Calculated properties

| formula | space group | method | remark | total magnetic moment [μB per formula unit] |
|---|---|---|---|---|
| Fe2CoAs2P4 | P21/c | r2SCAN | - | 0.00 |
| ScFe3Si2 | P6/mmm | r2SCAN | - | 0.00 |
| MgV3O4F4 | Pm | r²SCAN+U | - | 5.00 |
| W3IrC2 | P-6m2 | r2SCAN | - | 0.00 |
| Li5Ni2Si2 | P-3m1 | r2SCAN | the magnetic order is undecided | 0.00 |
| BaCoNiAs2 | I-4m2 | LDA | other calculations of this phase find no net moment | 0.56 |
| Fe3SSe2 | P-3m1 | WC | another spin order may be lower | 5.52 |
| Fe7Ni | Fm-3m | rVV10 | not the ground state | 18.43 |
| K3Si3B11 | Cm | r²SCAN+rVV10 | - | 0.00 |
| Mg4Pt3Sb4 | I-42m | r2SCAN | - | 0.00 |
| Hf3TaFe4 | P4/mmm | PBEsol+SOC | other calculations of this phase find no net moment | 1.00 |
| Tl2Cr2AsS6 | C2/m | r2SCAN | - | 0.00 |
| Y3S4 | I-43d | r²SCAN+rVV10 | - | 0.00 |
| Fe2IrPt3Ni2 | Pmmm | PBEsol | another spin order may be lower | 9.42 |
| Cu3CoPtNi | P4mm | WC | another spin order may be lower | 2.13 |
| Fe6GaGe | P4/mmm | r²SCAN+SOC | - | 14.38 |
| CrNbO4 | Cmcm | r2SCAN | not the ground state | 3.0 |
| TaMoSi2N5 | R3m | r2SCAN | - | 0.00 |
| GaMo4S8 | F-43m | revPBE | - | 1.00 |
| Fe3In2B2 | Cmmm | PBEsol | another spin order may be lower | 4.08 |
| Ti2Ta2PtC3 | P63/mmc | r2SCAN | - | 0.00 |
| Rh5Be4Ge | C2/m | r2SCAN | - | 0.00 |
| IrO2 | P-3m1 | r2SCAN | the magnetic order is undecided | 0.41 |
| BaMo3Sb3 | P63/m | r2SCAN | - | 0.00 |